First-principles data

Calculations on Zr4Mn3Fe3CoRu in P3m1 with r2SCAN yield a unit-cell volume (12 atoms) of 186.4 Å³ and a volume per atom of 15.53 Å³. With r2SCAN, we obtain for Sc6ZnS2 in P-62c a unit-cell volume (18 atoms) of 343.0 Å³. Calculations on Cs2Ba2AsSb in P4mm with SevenNet-0 (machine-learned potential) (remark: doubtful: it relaxed to a cell whose proportions differ from the given one's by over 8%) yield a unit-cell volume of 299.0 Å³ and a number of formula units Z of 1. Calculations on Rh6Pt in C2/m with PBEsol yield a unit-cell volume (Z = 2) of 192.0 Å³. Calculations on Pt2Ge3 in R-3c with r2SCAN yield a unit-cell volume (hexagonal axes) of 565.2 Å³ and a number of formula units Z of 6. With SevenNet-l3i5 (machine-learned potential), we obtain for Ti3MoCo2Cu2 in P4mm a unit-cell volume of 109.2 Å³, a number of atoms in the cell of 8 and a volume per atom of 13.65 Å³. Calculations on BaAlSi4O3N5 in Cmc21 with r2SCAN yield a unit-cell volume of 723.5 Å³ and a number of formula units Z of 4. Calculations on Ag2ZnBr4 in I-4 with PBEsol yield a unit-cell volume of 393.9 Å³, a number of formula units Z of 2 and a volume per atom of 28.14 Å³. Calculations on Sc2C in Pnnm with r2SCAN yield a unit-cell volume (6 atoms) of 101.9 Å³. With MACE-MPA-0 (machine-learned potential), we obtain for MnCo2Pd8 in C2/m a unit-cell volume of 322.9 Å³ and a number of atoms in the cell of 22. Calculations on Au3InSb in P-6m2 with PBEsol yield a unit-cell volume of 108.3 Å³, a number of atoms in the cell of 5 and a volume per atom of 21.66 Å³. With MACE-MPA-0 (machine-learned potential), we obtain for Ni2InSn in P-6m2 a unit-cell volume (Z = 1) of 71.32 Å³. Calculations on Mo6Ni3GaN2 in R32 with r2SCAN yield a unit-cell volume (hexagonal axes) of 885.6 Å³ and a number of atoms in the cell of 72. With r2SCAN, we obtain for CdHgZn5S7 in R3m a unit-cell volume (hexagonal axes, 42 atoms) of 889.9 Å³. Calculations on SrScGa in P4/nmm with r2SCAN yield a unit-cell volume (Z = 2) of 172.1 Å³. Calculations on Ca2PbP2 in P-4m2 with PBE yield a unit-cell volume of 134.5 Å³ and a number of atoms in the cell of 5. Calculations on ZnCo3Fe8O16 in Cm with r2SCAN+U yield a unit-cell volume of 595.3 Å³ and a number of atoms in the cell of 56. With r2SCAN, we obtain for Ba2PbSnO6 in Fm-3m a unit-cell volume (Z = 4) of 596.8 Å³ and a volume per atom of 14.92 Å³. Calculations on Co7Sn in Fm-3m with LAK (remark: doubtful) yield a unit-cell volume of 412.9 Å³ and a number of atoms in the cell of 32. With BEEF-vdW, we obtain for perovskite KMgF3 in Pm-3m a unit-cell volume (Z = 1) of 68.85 Å³. With HSE06, we obtain for corundum-type Ti2O3 a unit-cell volume (hexagonal axes) of 315.9 Å³, a number of formula units Z of 6 and a volume per atom of 10.53 Å³. Calculations on marcasite-type RuP2 with PBEsol yield a unit-cell volume (Z = 2) of 85.92 Å³. With r2SCAN, we obtain for Ba3SrAsSbBr2 in Pm a unit-cell volume (Z = 1) of 316.3 Å³ and a volume per atom of 39.54 Å³. Calculations on ZrSiO4 in Cmmm with SevenNet-l3i5 (machine-learned potential) yield a unit-cell volume (Z = 2) of 127.9 Å³. Calculations on Zr2NbC3 in I4/mmm with PET-OMat-S (machine-learned potential) yield a unit-cell volume of 149.5 Å³ and a number of formula units Z of 2. With r2SCAN, we obtain for IrAlF6 in R-3 a unit-cell volume (hexagonal axes) of 270.9 Å³ and a number of formula units Z of 3. With HSE06, we obtain for CaLa2SnN in P4/mmm a unit-cell volume (5 atoms) of 127.9 Å³. With vdW-DF3-opt2, we obtain for AuS in P21/c a unit-cell volume (8 atoms) of 162.9 Å³. Calculations on LuMgAu2Sn2 in P-4m2 with r2SCAN yield a unit-cell volume (Z = 1) of 139.9 Å³. With r2SCAN0, we obtain for LaCuOS in P4/nmm a unit-cell volume (8 atoms) of 135.4 Å³. With PET-OMat-S (machine-learned potential), we obtain for Ag2SiTe3 in Cm a unit-cell volume (12 atoms) of 375.9 Å³. With PBEsol, we obtain for Hf2Ta3VC4 in C2 (remark: doubtful: it relaxed to a cell whose proportions differ from the given one's by over 8%) a unit-cell volume (Z = 2) of 261.8 Å³.